Computed values

manganese tribromide (MnBr3) in P-31m, No. 162 was studied in r2SCAN, where its density ρ equals 3.98 g cm⁻³ and its cohesive energy equals 2.71 eV per atom. Within r2SCAN, Y2Pt in Pnma, No. 62 (without spin polarization) is found to have a density ρ of 8.20 g cm⁻³, a cohesive energy of 5.64 eV per atom and a D(E_F) of 0.931 per eV per atom.